formula & space group & system & functional & remark & result \\
\hline
monoclinic K$_2$CdSbH & P2$_1$/m, monoclinic & - & r2SCAN+rVV10 & - & average volume of potassium atoms by Bader partitioning 23.8 Å3; average volume of cadmium atoms by Bader partitioning 24.6 Å3; average volume of antimony atoms by Bader partitioning 50.3 Å3; average volume of hydrogen atoms by Bader partitioning 18.1 Å3 \\
triclinic CaSe$_4$Br$_6$ & P$\bar{1}$, triclinic & - & r2SCAN+rVV10 & - & hole effective mass m$_h$* at 7° from [010] 1.1 m_0; effective hole mass along a direction tilted 11° from the normal to the b–c plane 2.0 m_0; hole effective mass at 14° from the c axis 3.2 m_0 \\
hexagonal YRhP & P$\bar{6}$m2, hexagonal & - & r2SCAN & - & occupation n_4d per Y atom 1.9; normalized first moment of the occupied Y 4d projected density of states about E$_F$ -2.81 eV; occupation n_4d per Rh atom 8.4; normalized first moment of the occupied Rh 4d projected density of states about E$_F$ -2.72 eV; occupation n_3p per P atom 3.7; normalized first moment of the occupied P 3p projected density of states about E$_F$ -3.88 eV \\
monoclinic CsCaPS$_4$ & P2$_1$/m, monoclinic & - & r2SCAN+rVV10 shifted to the HSE06 gap & - & static refractive index n(0) 2.06; optical permittivity ε$_{opt}$ 4.23; real refractive index (589 nm) 2.12; Δn (long-wavelength limit) 0.043; birefringence at 589 nm 0.053; Abbe number (ν$_d$) 23 \\
cubic CaLa$_3$Bi$_4$ & Pm$\bar{3}$m, cubic & - & r2SCAN+rVV10 & - & Ca–Bi nearest-neighbor distance 3.30 Å; La–Bi nearest-neighbor distance 3.30 Å \\
monoclinic RbBe$_2$F$_5$ & C2, monoclinic & 300 K & r2SCAN & - & median heat-carrier speed in the least thermally conductive direction 1.4 km s⁻¹ \\
trigonal V$_3$S$_2$Se$_4$ & P3m1, trigonal & - & r2SCAN+D3(BJ) & - & V/N 19.9 Å3/atom \\
P-6m2 TaN(10-10) on I4/mcm Ta2B(001) & - & - & r2SCAN+rVV10 & - & interfacial work of separation 4.37 J/m²; minimum atom–atom distance between film and substrate 2.04 Å; ΔΦ (TaN relative to Ta$_2$B) 0.47 eV \\
monoclinic BaSr$_4$Ca$_8$ & C2/m, monoclinic & (100) surface plane, film thickness 12.6 Å & HSE06 & - & electron work function 2.73 eV \\
GaSb & - & - & r2SCAN+SOC & The undoped crystal's own electrons and holes change the coefficient by 10 μV/K or more up to 10¹⁸ per cm³ at 600 K and up to 10¹⁹ at 900 K, and the second set's often at heavier doping and lower temperature too. Those values, of which some even have their sign reversed, hang on the gap, and on giving electrons and holes the same relaxation time. r2SCAN usually makes a gap too narrow. HSE06 gives these bands a gap of 0.66 eV & undoped Seebeck coefficient at 300 K -399 uV/K; undoped Seebeck coefficient at 600 K -248 uV/K; undoped Seebeck coefficient at 900 K -203 uV/K \\
triclinic C$_{15}$H$_{13}$BrCl$_2$N$_2$O$_3$ & P$\bar{1}$, triclinic & - & r2SCAN+rVV10 & - & main component V$_{zz}$ of the EFG tensor at Br 76.9 ×10²¹ V/m²; quadrupole asymmetry parameter for bromine 0.06; Br quadrupolar coupling magnitude 574 MHz; highest pure quadrupole resonance frequency of bromine 287 MHz \\
SrAg2Al10 & Fmmm & - & r2SCAN & - & main component V$_{zz}$ of the EFG tensor at Sr -0.42 ×10²¹ V/m²; quadrupole asymmetry parameter for strontium 0.88; Sr quadrupolar coupling magnitude 3.08 MHz; highest pure quadrupole resonance frequency of strontium 0.480 MHz; main component V$_{zz}$ of the EFG tensor at Ag -3.97 ×10²¹ V/m²; quadrupole asymmetry parameter for silver 0.53 \\
tetragonal Hf$_5$VFe$_4$ & P4/mmm, tetragonal & - & r2SCAN & - & ω$_p$ 2.91 eV; √⟨v_F²⟩ 4.01 ×10⁵ m/s; ρ$_0$ × λ 25.4 ×10⁻¹⁶ Ω m²; lowest plasma frequency ω$_p$ 1.55 eV; ω$_p$,max 3.39 eV; resistivity–mean free path product along the best axis 19.1 ×10⁻¹⁶ Ω m² \\
hexagonal PtSeTe & P6$_3$mc, hexagonal & - & r2SCAN+D3(BJ) & - & density 9.584 g cm⁻³; nearest-neighbor distance averaged over all atoms 2.633 Å; a-axis length 3.751 Å; length of lattice vector c 11.42 Å; average nearest-neighbor distance at the 6-coordinate Pt site 2.638 Å \\
cubic VMo & Pm$\bar{3}$m, cubic & (110) surface plane, film thickness 12.9 Å & PBEsol & - & electron work function 4.72 eV \\
orthorhombic CoC$_2$N$_4$H$_2$ & Pnnm, orthorhombic & - & r2SCAN & - & mean-field critical temperature 44 K; Curie–Weiss temperature 44 K; spin-wave bandwidth 12 meV \\
CrTaN2 & P63/mmc & - & PBEsol & - & V/N 9.6 Å3/atom \\
Nb4B2SnGe & P-6m2 & (11-20) surface, 6.5 Å film & HSE06 & - & density of states N(E) averaged over approximately E$_F$ ± 0.2 eV 0.388 states/eV per atom \\
orthorhombic Ca$_5$LaAg$_6$ & Cmmm, orthorhombic & - & r2SCAN & - & average volume of calcium atoms by Bader partitioning 15.2 Å3; average volume of lanthanum atoms by Bader partitioning 24.7 Å3; average volume of silver atoms by Bader partitioning 34.2 Å3 \\
Mg$_3$La/GaN(0001) & - & - & r2SCAN & - & interfacial energy -0.27 J/m² \\
CuZn(110) on Ti-ended Ti2SC(0001) (211 MAX structure) & - & - & r2SCAN+rVV10 & - & interfacial work of separation 3.82 J/m²; work of adhesion W$_{ad}$ (at most 2γ_metal) 3.23 J/m²; Young–Dupré contact angle 0 °; interfacial separation 2.29 Å \\
hexagonal Hf$_2$N$_2$Se & P6$_3$/mmc, hexagonal & substitutional fluorine on the selenium site, at the chemical potential limit most favorable to the defect & r2SCAN with HSE06 band edges & - & defect formation energy E^f for a mid-gap Fermi level 0.33 eV \\
monoclinic BaAlF$_5$ & C2/c, monoclinic & - & r2SCAN shifted to the HSE06 gap & - & principal refractive index at 589 nm (4° from a) 1.45; index of refraction along b at a wavelength of 589 nm 1.45; refractive index at 589 nm nearly normal to the ab plane 1.48 \\
orthorhombic SrZrTe$_4$ & Cmcm, orthorhombic & - & r2SCAN+rVV10 & - & average Bader charge of Sr 1.48 e; average Bader charge of Zr 1.76 e; average Bader charge of Te -0.81 e \\